{"compound": "monoclinic AgCa₄Cu", "space_group": "C2/c, No. 15", "method": "DFT-r2SCAN", "states at the Fermi level [per eV per atom]": 0.70}
{"compound": "triclinic AlI₈InY₂", "space_group": "P1̄, No. 2", "method": "rVV10", "lowest optical phonon at the zone centre (negative if imaginary) [cm⁻¹]": 21.81}
{"compound": "orthorhombic BaCuLaSe₃", "space_group": "Cmcm, No. 63", "system": "electrons", "method": "r²SCAN + spin-orbit coupling", "highest power factor over relaxation time (300 K) [×10¹⁰ W/(m K² s)]": 3.7, "highest power factor over relaxation time (600 K) [×10¹⁰ W/(m K² s)]": 10, "highest power factor over relaxation time (900 K) [×10¹⁰ W/(m K² s)]": 18}
{"compound": "monoclinic BrOSr", "space_group": "C2/m, No. 12", "method": "HSE06+D3", "computed smallest direct gap [eV]": 5.065}
{"compound": "trigonal Co₄FeNi", "space_group": "P3m1, No. 156", "method": "DFT-r2SCAN", "remark": "doubtful: the cell's symmetry or starting geometry may have kept it from a lower structure", "formation energy [eV per atom]": 0.01}
{"compound": "K2PtC2", "space_group": "P-3m1", "system": "electrons", "method": "HSE06 + spin-orbit coupling", "highest power factor over relaxation time (300 K) [×10¹⁰ W/(m K² s)]": 10, "highest power factor over relaxation time (600 K) [×10¹⁰ W/(m K² s)]": 29, "highest power factor over relaxation time (900 K) [×10¹⁰ W/(m K² s)]": 49}
{"compound": "monoclinic B₄Ba₂Se₁₃", "space_group": "P2₁/c, No. 14", "system": "Sb-on-Se substitution (Sb_Se), site 4e at 0.04 0.15 0.84, in the growth that favours it most", "method": "r²SCAN with HSE06 band edges", "formation energy with Fermi level at valence band top (charge -1) [eV]": 2.65}
{"compound": "NaYPd6O8", "space_group": "Pm-3", "method": "DFT-r2SCAN", "computed band gap [eV]": 0.00}
{"compound": "C6H10CdCl4N2", "space_group": "P21/c", "method": "r²SCAN+rVV10", "mean on site force constant (N) [N/m]": 935, "mean on site force constant (H) [N/m]": 235, "mean on site force constant (Cd) [N/m]": 96, "mean on site force constant (C) [N/m]": 799, "mean on site force constant (Cl) [N/m]": 54}
{"compound": "monoclinic AgF₄OV (100)", "space_group": "P2₁/c, No. 14", "system": "top layer F, then AgO, from the bulk band edges", "method": "DFT-HSE06", "surface ionization energy [eV]": 7.99}
{"compound": "a-SiCaOx (Si:Ca = 77:23)", "method": "r²SCAN+rVV10", "remark": "a learned potential made the glass", "harmonic heat capacity (100 K) [J/(g K)]": 0.281, "harmonic heat capacity (150 K) [J/(g K)]": 0.431, "harmonic heat capacity (200 K) [J/(g K)]": 0.552, "harmonic heat capacity (250 K) [J/(g K)]": 0.652, "harmonic heat capacity (300 K) [J/(g K)]": 0.733, "harmonic heat capacity (400 K) [J/(g K)]": 0.856}
{"compound": "CuAlSnSe4", "space_group": "I-4", "system": "Mg on Cu's site", "method": "r²SCAN+rVV10 with HSE06 band edges", "transition level above valence band (+1/-1) [eV]": 1.39, "transition level below conduction band (+1/-1) [eV]": 0.20}
{"compound": "orthorhombic O₂Zr", "space_group": "Pca2₁, No. 29", "system": "Sc-on-Zr substitution (Sc_Zr), in the growth that favours it most", "method": "r²SCAN with HSE06 band edges", "remark": "further charges may be stable", "formation energy with Fermi level in mid gap [eV]": -0.15}
{"compound": "monoclinic Ge₂HfO₈Pb", "space_group": "P2/m, No. 10", "method": "DFT-HSE06", "computed smallest direct gap [eV]": 2.140}
{"compound": "BiMoO4F", "space_group": "P21/c", "method": "DFT-r2SCAN", "gap slope with pressure [meV/GPa]": -88.0, "computed gap slope with log volume [eV]": 5.51, "computed least direct gap slope with log volume [eV]": 4.37, "hydrostatic bulk modulus [GPa]": 62.7}
{"compound": "Al(SO4)(OH)", "space_group": "C2/c", "system": "holes", "method": "HSE06 + spin-orbit coupling", "highest power factor over relaxation time (300 K) [×10¹⁰ W/(m K² s)]": 18, "highest power factor over relaxation time (600 K) [×10¹⁰ W/(m K² s)]": 29, "highest power factor over relaxation time (900 K) [×10¹⁰ W/(m K² s)]": 34}
{"compound": "tetragonal Al₂Co₃Ge", "space_group": "P4/mmm, No. 123", "method": "MACE-MPA-0 (machine-learned potential)", "volume [Å³ per atom]": 11.7}
{"compound": "ThCr2Si2-type Pd₂Sb₂Sr (103)", "space_group": "I4/mmm, No. 139", "system": "top layer Pd, then Sb", "method": "DFT-r2SCAN", "work function [eV]": 3.88}
{"compound": "tetragonal CoSc₂ (211)", "space_group": "I4/mcm, No. 140", "method": "DFT-r2SCAN", "surface energy [J/m²]": 1.15}
{"compound": "cubic Co₃Fe₅", "space_group": "Im3̄m, No. 229", "method": "PBEsol+DMFT at 600 K with a fixed double counting", "magnetic ions' share of the states at the poorer edge of the gap by DMFT, taken as 0 if there is no gap or a wide band sets it [%]": 0.00, "mean lasting moment of the Fe atoms by DMFT [μB]": 2.17}
{"compound": "MnFe6Ga6", "space_group": "Immm", "method": "DFT-r2SCAN", "plasma frequency [eV]": 3.51, "rms Fermi velocity [×10⁵ m/s]": 4.48, "resistivity times mean free path [×10⁻¹⁶ Ω m²]": 21.3, "lowest plasma frequency [eV]": 2.86, "highest plasma frequency [eV]": 4.40, "resistivity times mean free path along best axis [×10⁻¹⁶ Ω m²]": 16.9}
{"compound": "trigonal Al₆PtY₂", "space_group": "P3̄m1, No. 164", "method": "DFT-r2SCAN", "plasma frequency [eV]": 4.04, "rms Fermi velocity [×10⁵ m/s]": 5.37, "resistivity times mean free path [×10⁻¹⁶ Ω m²]": 17.1, "lowest plasma frequency [eV]": 3.94, "highest plasma frequency [eV]": 4.09, "resistivity times mean free path along best axis [×10⁻¹⁶ Ω m²]": 16.8}
{"compound": "trigonal F₉HgNi₂Rb₃", "space_group": "P3̄m1, No. 164", "method": "r²SCAN+U", "magnetic moment [μB per atom]": 0.00}
{"compound": "tetragonal AlBiCl₄Te", "space_group": "I4̄, No. 82", "method": "DFT-r2SCAN", "shear modulus [GPa]": 6, "Young's modulus [GPa]": 15}
{"compound": "cubic Rh₆SiY₂", "space_group": "Fm3̄m, No. 225", "method": "DFT-r2SCAN", "interband ε2 (0.5 eV)": 58, "interband ε2 (0.75 eV)": 29, "interband ε2 (1 eV)": 27, "interband ε2 (1.25 eV)": 24, "interband ε2 (1.5 eV)": 15, "interband ε2 (2 eV)": 31}
{"compound": "Tl2SrCaCl6", "space_group": "R3", "method": "r²SCAN+rVV10", "electron mass (in the ab plane) [m_e]": 1.2, "electron mass (along c) [m_e]": 0.70}
{"compound": "orthorhombic Nb₂Ru₃Ti₃", "space_group": "Cmmm, No. 65", "method": "DFT-PBEsol", "density of states within about 0.2 eV of the Fermi level [states/eV per atom]": 0.698}
{"compound": "double perovskite Ba₂MoO₆Zn", "method": "DFT-HSE06", "computed least direct gap [eV]": 3.68, "computed band gap with spin-orbit coupling [eV]": 3.60}
{"compound": "hexagonal Cs₆PbS₄", "space_group": "P6₃mc, No. 186", "method": "r²SCAN+rVV10", "electron density of states mass [m_e]": 3.8, "effective density of conduction states at 300 K [per cm³]": 1.9e+20, "distance to the next conduction band [eV]": 0.47, "hole mass [m_e]": 11, "hole density of states mass [m_e]": 17, "effective density of valence states at 300 K [per cm³]": 1.7e+21}
{"compound": "rhombohedral I₄MgV", "space_group": "R3̄m, No. 166", "system": "+3.6% uniaxial strain along [11-20]", "method": "r²SCAN+D3(BJ)", "magnetic moment [μB per atom]": 0.50}
{"compound": "zinc-blende InN", "method": "DFT-r2SCAN", "shear modulus [GPa]": 55, "Young's modulus [GPa]": 145}
{"compound": "CaHg4S3Te2", "space_group": "R3m", "method": "DFT-HSE06", "volume [Å³ per atom]": 30.7}